With r2SCAN, we obtain for Ga3 La1 Mg5 (Cmcm) a lanthanum electric field gradient (Vzz) of 7.09 ×10²¹ V/m², a lanthanum electric field gradient (EFG) asymmetry parameter of 0.44, a La quadrupolar coupling constant CQ (absolute value) of 35.3 MHz and a position of the highest-frequency peak in the lanthanum NQR spectrum of 7.42 MHz.

Calculations on In5 Pt1 Y3 (P-62m) with r2SCAN yield an yttrium electric field gradient (Vzz) of 2.73 ×10²¹ V/m² and an yttrium electric field gradient (EFG) asymmetry parameter of 0.83.

With r²SCAN+U, we obtain for Ac1 Co1 Cs1 F6 (Imma) a cesium electric field gradient (Vzz) of 7.21 ×10²¹ V/m², a cesium electric field gradient (EFG) asymmetry parameter of 0.40, a Cs quadrupolar coupling constant CQ (absolute value) of 0.598 MHz, a position of the highest-frequency peak in the cesium NQR spectrum of 0.126 MHz, a cobalt electric field gradient (Vzz) of -7.92 ×10²¹ V/m² and a cobalt electric field gradient (EFG) asymmetry parameter of 0.97.

With r2SCAN, we obtain for ZrTi2Zn (P4/mmm) a zirconium electric field gradient (Vzz) of 5.09 ×10²¹ V/m², a zirconium electric field gradient (EFG) asymmetry parameter of 0.00, a Zr quadrupolar coupling constant CQ (absolute value) of 21.7 MHz, a position of the highest-frequency peak in the zirconium NQR spectrum of 6.50 MHz, a titanium electric field gradient (Vzz) of 0.53 ×10²¹ V/m² and a titanium electric field gradient (EFG) asymmetry parameter of 0.58.

With r2SCAN, we obtain for Ba3 La3 Nb1 O18 Ti4 (R3m) a niobium electric field gradient (Vzz) of 1.05 ×10²¹ V/m², a niobium electric field gradient (EFG) asymmetry parameter of 0.00, a Nb quadrupolar coupling constant CQ (absolute value) of 8.09 MHz and a position of the highest-frequency peak in the niobium NQR spectrum of 1.35 MHz.

With r2SCAN, we obtain for Ag1 Lu1 S3 Sr1 (C2/m) a lutetium electric field gradient (Vzz) of 2.91 ×10²¹ V/m², a lutetium electric field gradient (EFG) asymmetry parameter of 0.94, a Lu quadrupolar coupling constant CQ (absolute value) of 246 MHz and a position of the highest-frequency peak in the lutetium NQR spectrum of 47.7 MHz.

Calculations on As4 Hf2 Ni2 Pd2 Ti1 (Pm) with r2SCAN yield a titanium electric field gradient (Vzz) of -1.27 ×10²¹ V/m², a titanium electric field gradient (EFG) asymmetry parameter of 0.64, a Ti quadrupolar coupling constant CQ (absolute value) of 7.59 MHz and a position of the highest-frequency peak in the titanium NQR spectrum of 1.56 MHz.

Calculations on At1 Cl5 V2 (Pm) with r²SCAN+U+rVV10 yield a vanadium electric field gradient (Vzz) of 7.48 ×10²¹ V/m², a vanadium electric field gradient (EFG) asymmetry parameter of 0.76, a V quadrupolar coupling constant CQ (absolute value) of 9.41 MHz, a position of the highest-frequency peak in the vanadium NQR spectrum of 1.89 MHz, an astatine electric field gradient (Vzz) of -62.1 ×10²¹ V/m² and an astatine electric field gradient (EFG) asymmetry parameter of 0.98.

With r2SCAN, we obtain for Ga2 Ti3 Zn4 (C2/m) a gallium electric field gradient (Vzz) of 5.60 ×10²¹ V/m², a gallium electric field gradient (EFG) asymmetry parameter of 0.04, a Ga quadrupolar coupling constant CQ (absolute value) of 23.2 MHz and a position of the highest-frequency peak in the gallium NQR spectrum of 11.6 MHz.

Calculations on Ag4 Cl1 F3 (Pmmn) with r2SCAN yield a chlorine electric field gradient (Vzz) of -2.47 ×10²¹ V/m², a chlorine electric field gradient (EFG) asymmetry parameter of 0.20, a Cl quadrupolar coupling constant CQ (absolute value) of 4.88 MHz and a position of the highest-frequency peak in the chlorine NQR spectrum of 2.46 MHz.

With r2SCAN, we obtain for Cs1 O6 U1 V1 (P21/c) a cesium electric field gradient (Vzz) of -5.82 ×10²¹ V/m², a cesium electric field gradient (EFG) asymmetry parameter of 0.56, a Cs quadrupolar coupling constant CQ (absolute value) of 0.483 MHz, a position of the highest-frequency peak in the cesium NQR spectrum of 0.100 MHz, a uranium electric field gradient (Vzz) of 89.3 ×10²¹ V/m² and a uranium electric field gradient (EFG) asymmetry parameter of 0.22.

Calculations on Ca3Pd2Ga7 (R-3m) with r2SCAN yield a palladium electric field gradient (Vzz) of -0.56 ×10²¹ V/m², a palladium electric field gradient (EFG) asymmetry parameter of 0.00, a Pd quadrupolar coupling constant CQ (absolute value) of 8.98 MHz and a position of the highest-frequency peak in the palladium NQR spectrum of 2.69 MHz.